Calculated properties

## cubic Ni2GaO4(100) [Fd-3m, no. 227]
DFT-r2SCAN results
surface energy: 1.29 J/m2

## orthorhombic MoB2O6(100) [Pmn2_1, no. 31]
DFT-r2SCAN results
surface energy: 0.22 J/m2

## Sr3SnS4 [Pmmm], (001) surface
r2SCAN+rVV10 results
surface energy: 0.53 J/m2

## Pb2BrCl3 [C2/m], (40-3) surface
r2SCAN+rVV10 results
surface energy: 0.15 J/m2

## cubic MoCr2(110) [Fd-3m, no. 227], no spin
r2SCAN+rVV10 results
surface energy: 3.65 J/m2

## monoclinic Ta5W(100) [C2/m, no. 12]
r2SCAN+rVV10 results
surface energy: 3.05 J/m2

## CaAl9ZrO15(BO3) [P63/m], (10-10) surface, ending in 2 O over O and 3 O
DFT-r2SCAN results
surface energy: 1.75 J/m2

## tetragonal KBa3Hf2Nb2O12(210) [P-4m2, no. 115]
r2SCAN+rVV10 results
surface energy: 1.61 J/m2

## cubic Hf3CdN(100) [Pm-3m, no. 221]
DFT-r2SCAN results
surface energy: 1.78 J/m2

## monoclinic ordered CuGaSe1.5S0.5(20-1) [C2, no. 5]
DFT-r2SCAN results
surface energy: 0.49 J/m2

## CaPdMnGe2 [I-4m2], (100) surface, 8.3 Å film
DFT-PBEsol results
surface energy: 1.32 J/m2

## monoclinic HfSe3(10-3) [P2_1/m, no. 11]
r2SCAN+D4 results
surface energy: 0.24 J/m2